At the DFT-r2SCAN level, La2NiCu3Sn4 in P-4m2 shows a nearest neighbours (Cu–Sn) of 2.56 Å, a nearest neighbours (Ni–Sn) of 2.58 Å and a nearest neighbours (La–Ni) of 3.35 Å.
According to DFT-r2SCAN, BaCu2GeS4 in I-42m has a nearest neighbours (Ge–S) of 2.23 Å, a nearest neighbours (Cu–S) of 2.42 Å and a nearest neighbours (Ba–S) of 3.06 Å.
According to DFT-r2SCAN, FrCuZrS3 in Cmcm has a nearest neighbours (Cu–S) of 2.28 Å, a nearest neighbours (Zr–S) of 2.60 Å and a nearest neighbours (Fr–S) of 3.55 Å.
At the DFT-r2SCAN level, Sr2Zn4InSi3 in P-4m2 shows a nearest neighbours (Zn–Si) of 2.43 Å, a nearest neighbours (Zn–In) of 2.68 Å and a nearest neighbours (Sr–Si) of 3.27 Å.
According to DFT-r2SCAN, Pd7Cu2Ag3 in Fmmm has a nearest neighbours (Cu–Ag) of 2.72 Å, a nearest neighbours (Pd–Pd) of 2.72 Å and a nearest neighbours (Pd–Ag) of 2.75 Å.
According to r²SCAN+rVV10, Ag3TaSe4 in P-43m has a nearest neighbours (Ta–Se) of 2.47 Å and a nearest neighbours (Ag–Se) of 2.61 Å.
According to DFT-r2SCAN, HfCoNiCu in Pmmm has a nearest neighbours (Hf–Co) of 2.56 Å and a nearest neighbours (Ni–Cu) of 2.56 Å.
According to DFT-r2SCAN, Au5In in R32 has a nearest neighbours (Au–Au) of 2.91 Å and a nearest neighbours (Au–In) of 2.93 Å.
According to DFT-r2SCAN, Rb6CdO4 in P63mc has a nearest neighbours (Cd–O) of 2.22 Å and a nearest neighbours (Rb–O) of 2.78 Å.
At the DFT-r2SCAN level, La5Mg in C2/m shows a nearest neighbours (La–Mg) of 3.38 Å and a nearest neighbours (La–La) of 3.58 Å.
According to DFT-r2SCAN, Sc6CoZn5 in Cmmm has a nearest neighbours (Sc–Co) of 2.79 Å and a nearest neighbours (Sc–Zn) of 2.84 Å.
At the DFT-r2SCAN level, Sc3CoRu2Sn3 in P-62m shows a nearest neighbours (Co–Sn) of 2.62 Å, a nearest neighbours (Ru–Sn) of 2.76 Å and a nearest neighbours (Sc–Ru) of 2.85 Å.
At the r²SCAN+U level, Tl2PuTa3O12 in R-3m shows a nearest neighbours (Ta–O) of 1.96 Å, a nearest neighbours (Pu–O) of 1.99 Å and a nearest neighbours (Tl–O) of 3.01 Å.
According to DFT-r2SCAN, La2FeCo3 in Cmcm has a nearest neighbours (Co–Co) of 2.40 Å, a nearest neighbours (Fe–Co) of 2.49 Å and a nearest neighbours (La–Co) of 2.99 Å.
According to DFT-r2SCAN, TbMgNi in Cmcm has a nearest neighbours (Ni–Ni) of 2.47 Å, a nearest neighbours (Tb–Ni) of 2.79 Å and a nearest neighbours (Mg–Ni) of 2.85 Å.
At the r²SCAN+U+rVV10 level, TlYVCl6 in P-31c shows a nearest neighbours (V–Cl) of 2.50 Å, a nearest neighbours (Y–Cl) of 2.64 Å and a nearest neighbours (Tl–Cl) of 3.15 Å.